formula & space group & case & experimental value & functional & remark & result \\
\hline
Ca₈AsP₃Br₄ & R-3m & - & - & DFT-HSE06 & - & theoretical Eg (with SOC) 2.18 eV \\
ZrCuKSe₃ & Cmcm & vacant copper site (Va_Cu), in the growth that favours it most & - & r²SCAN with HSE06 band edges & - & formation energy (charge 0, Fermi level at VBM) 0.38 eV; formation energy (charge -1, Fermi level at VBM) 0.38 eV \\
RhCoV₂ & P4/mmm & - & - & DFT-r2SCAN & - & formation energy per atom -0.21 eV/atom \\
BaSn2Te3 & Pmc21 & - & - & r²SCAN+rVV10 shifted to the HSE06 gap & - & refractive index extrapolated to infinite wavelength 3.69; high-frequency dielectric constant 13.6; real refractive index (589 nm) 4.65; long-wavelength refractive-index anisotropy 0.114; 589 nm birefringence 0.644; E_onset (direct absorption, α = 1/μm) 1.29 eV \\
BiTlKCs & F-43m & - & - & r²SCAN+rVV10 & - & energy separation ΔE to the next valence band 1.60 eV \\
ceria (CeO₂) & - & - & refractive index = 2.2 (cubic, at 5000 nm) & DFT-r2SCAN & of the electrons alone, at long wavelengths & refractive index 2.63; optical anisotropy Δn 0.000 \\
Na5InSe4 & P21/m & - & - & r²SCAN+rVV10 & - & volume per atom 25.7 Å^3/atom \\
Pd₃Sr₂Si & R-3m & - & - & DFT-r2SCAN & metallic, and in good metals electrons carry most of the heat & K/G 3.27; P-wave velocity VP 4.12 km s⁻¹; transverse speed of sound 1.92 km s⁻¹; mean sound velocity vm 2.16 km s⁻¹; Debye temperature 238 K; κph,min 0.60 W/(m K) \\
SnBa₂Te₄ & P2₁/c & - & - & r²SCAN+rVV10 & - & Vzz(Sn) -2.55 ×10²¹ V/m²; tin electric field gradient (EFG) asymmetry parameter 0.97 \\
C11H11N3O2S & P-1 & - & - & r²SCAN+rVV10 & - & volume per atom 9.6 Å^3/atom \\
YSi₃N₅ & P2₁2₁2₁ & vacant yttrium site (Va_Y) & - & r²SCAN with HSE06 band edges & - & number of unpaired electrons in the -2 charge state 1; number of unpaired electrons in the -3 charge state 0.00 \\
KUO2(NO3)3 & C2/c & - & - & DFT-r2SCAN & - & stiffness matrix element C11 31.8 GPa; stiffness matrix element C12 9.3 GPa; stiffness matrix element C13 10.3 GPa; stiffness matrix element C22 15.9 GPa; stiffness matrix element C23 13.0 GPa; stiffness matrix element C33 25.7 GPa \\
In₂SiTe & I-42d & - & - & r²SCAN+rVV10 & - & bulk modulus 48 GPa \\
NbNi2Pd & Pmmn & - & - & DFT-r2SCAN & - & mean atoms-in-molecules (AIM) basin volume for Nb 12.6 Å3; mean atoms-in-molecules (AIM) basin volume for Ni 12.1 Å3; mean atoms-in-molecules (AIM) basin volume for Pd 15.8 Å3 \\
Al₄NiBa & Cmcm & - & - & DFT-r2SCAN & - & imaginary part of the interband dielectric function at 3 eV 13; imaginary part of the interband dielectric function at 5 eV 5.9 \\
Pt₂MnO₆ & P-31m & - & - & DFT-r2SCAN & - & E_coh (SOC) 4.35 eV/atom \\
GeTe₂ & Fdd2 & - & GeTe2 (phase not stated): optical gap = 0.84 eV (film, annealed at 60 °C, partly crystallised, Tauc plot) & DFT-HSE06 & - & theoretical smallest direct band-gap energy Eg,dir 1.28 eV; theoretical Eg (with SOC) 1.04 eV; theoretical Eg^dir (with SOC) 1.04 eV \\
IrPdTi₂La & I4mm & - & - & DFT-HSE06 & - & density of states N(E) averaged over approximately EF ± 0.2 eV 0.612 states/eV per atom \\
Fe₃Y₂LaSi₆ & C2/m & - & - & PET-OMat-S (machine-learned potential) & - & modulus of rigidity (Hill average) 55.49 GPa; modulus of elasticity (Hill average) 142.7 GPa; maximum phonon frequency at Γ (simulation cell) 378.1 1/cm; mixing energy relative to LaFeSi₂ and YFeSi₂ in the R-3m structure 13.24 meV/atom; Hill-averaged Poisson ratio 0.285; polycrystalline longitudinal sound velocity 5.902 km s⁻¹ \\
Sn₃AsSe₆ & P2₁/m & - & - & r²SCAN+rVV10 & - & product of resistivity and electron mean free path along the least favourable axis 124 ×10⁻¹⁶ Ω m² \\
NiCo3 & P4/nmm & - & - & EAM (force field) & - & modulus of rigidity (Hill average) 66.98 GPa; modulus of elasticity (Hill average) 178.6 GPa; elastic stiffness c11 297.2 GPa; elastic stiffness c12 83.03 GPa; elastic stiffness c13 155.2 GPa; elastic stiffness c33 221.8 GPa \\
SrBaSeS(10-11) surface & R3m & outermost layer half a plane of Ba, subsurface Se, from the bulk band edges & - & DFT-HSE06 & - & surface EA 1.40 eV \\
TiUKTe₅ & Pmma & - & - & r²SCAN+rVV10 & - & mean atoms-in-molecules (AIM) charge on K 0.85 e; mean atoms-in-molecules (AIM) charge on U 1.68 e; mean atoms-in-molecules (AIM) charge on Ti 1.42 e; mean atoms-in-molecules (AIM) charge on Te -0.79 e \\
W3MoS3Se5 & P3m1 & - & - & HISS & - & theoretical bandgap energy 1.10 eV \\
Bi₅V₂O₁₂ & C2/m & spins alternating (110) planes & - & DFT-r2SCAN & - & volume per atom 14.2 Å^3/atom \\
SnBr2 & P63/m & - & - & r²SCAN+rVV10 & - & vibrational free energy F_vib at T = 50 K 14 meV/atom; vibrational free energy F_vib at T = 100 K 5 meV/atom; vibrational free energy F_vib at T = 200 K -30 meV/atom; vibrational free energy F_vib at T = 298 K -76 meV/atom; vibrational free energy F_vib at T = 600 K -263 meV/atom; vibrational free energy F_vib at T = 1000 K -570 meV/atom \\
Ba3Cr2O8 & C2 & - & - & r²SCAN+U & - & max. atomic moment 0.77 μB; net magnetization 0.11 T; energetic preference for ferromagnetism over the lowest-lying alternative ordering 1 meV per magnetic atom \\
La₃Ba₅Te₈ & R-3m & - & - & r²SCAN+rVV10 & - & Vzz(La) 0.72 ×10²¹ V/m²; lanthanum electric field gradient (EFG) asymmetry parameter 0.61; magnitude of the La quadrupole coupling constant 3.60 MHz; La NQR frequency ν_NQR (highest line) 0.741 MHz \\
Ta₂Ca₃O₃Te₄ & P6₃ & - & - & HSE12s & - & theoretical bandgap energy 0.00 eV \\
Ti₄Bi₂O₁₁ & P-1 & phosphorus on the oxygen site (P_O) (site 5 of 6), 1 in 22 & - & DFT-PBEsol & - & theoretical energy gap between occupied and unoccupied states 0.067 eV \\
Ge₉Si₅ & Cm & neutral silicon self-interstitial (Siᵢ), 42-atom cell, Si-rich & - & PET-OMat-S (machine-learned potential) & - & formation enthalpy 3.17 eV \\
CrCa₂AsO₆ & P2₁/m & - & - & DFT-HSE06 & - & high-frequency dielectric constant 4.21; refractive index 2.05; optical anisotropy Δn 0.056; sub-gap reflectivity R 0.119; electronic polarizability 13.1 Å³ per formula unit \\